Simulation summary

1. SrRh6SbAs3 (space group P-6m2, no. 187): LDA total magnetic moment 0.00 μB/formula unit
2. sodium thallium oxide Na3TlO2 (space group Pnma, no. 62): r2SCAN total magnetic moment 0.00 μB per formula unit
3. Y-Pt compound YPt5 (space group P6/mmm, no. 191): r2SCAN total spin moment 0.00 μB per formula unit
4. bismuth titanium oxide Bi3Ti3O11 (space group Pn-3, no. 201): r2SCAN magnetic moment 0.00 μB/formula unit
5. Na-Hg compound Na2Hg (space group P6/mmm, no. 191): r2SCAN total magnetic moment 0.00 μB per formula unit
6. strontium silver oxide Sr2Ag2O3 (space group Cc, no. 9): r2SCAN total magnetic moment 0.00 μB per formula unit
7. pyrite-type PtP2: r2SCAN net moment 0.00 μB/formula unit
8. nadorite (PbSbO2Cl): HSE06+D3 total spin moment 0.00 μB per formula unit
9. hafnium titanium molybdenum carbide Hf2TiMo3C6 (space group P6_3/mcm, no. 193): r2SCAN total magnetic moment 0.00 μB per formula unit
10. lanthanum manganese silicide LaMn2Si2 (space group I4/mmm, no. 139): AM05+SOC (remark: other calculations of this phase find no net moment) total magnetic moment 3.70 μB/formula unit
11. strontium cobalt oxide Sr3Co2O6 (space group C2/c, no. 15): r2SCAN+U magnetic moment 0.00 μB/formula unit
12. Li-Co-Bi compound LiCo6Bi4 (space group P-6m2, no. 187): PBE (remark: another spin order may be lower) total magnetic moment 4.36 μB/formula unit
13. calcium copper bromide Ca2Cu2Br (space group P6_3/mmc, no. 194): r2SCAN+rVV10 magnetic moment 0.00 μB/formula unit
14. BiNiPbO5 (space group C2/m): PBE+U (remark: another spin order may be lower) net moment per formula unit 1.81 μB
15. tetragonal perovskite PbVO3: r2SCAN magnetic moment per formula unit 0.00 μB
16. palladium chromium selenide PdCrSe4 (space group C2/m, no. 12): r2SCAN+rVV10 magnetic moment 0.00 μB per formula unit
17. erbium neptunium oxide Er2NpO6 (space group P4_2/mnm, no. 136): r2SCAN+U (remark: 4f moments left out; the magnetic order is undecided) total spin moment per formula unit 0.00 μB
18. Cu16Al16SnTe15S16 (space group P1, no. 1): B3LYP net moment 0.00 μB/formula unit
19. Rh3SeI7 (space group P3m1, no. 156): r2SCAN+rVV10 total spin moment 0.00 μB/formula unit
20. rubidium strontium vanadium oxide RbSr2V3O10 (space group P4/mmm, no. 123): r2SCAN total spin moment 0.00 μB/formula unit
21. Sr16CdCo7Te8O48 (space group P-1, no. 2): r2SCAN+U (remark: the magnetic order is undecided) net moment 3.00 μB/formula unit
22. iron oxide Fe3O4 (space group Cmcm, no. 63): PBEsol (remark: not the ground state) net magnetic moment 9.22 μB/formula unit
23. cesium cerium cobalt oxide Cs2CeCo2O6 (space group R-3m, no. 166): r2SCAN+U magnetic moment per formula unit 0.00 μB
24. Cr-Ru-Ir compound Cr2Ru3Ir3 (space group Fmmm, no. 69): PBEsol+SOC (remark: another spin order may be lower) net moment 1.40 μB/formula unit